Simulation summary

With r²SCAN, we obtain for rhombohedral RuNaO3 in R-3c (remark: not the ground state) a conventional cell volume (hexagonal axes) of 324.0 Å³, a number of atoms in the cell of 30 and a volume per atom of 10.80 Å³.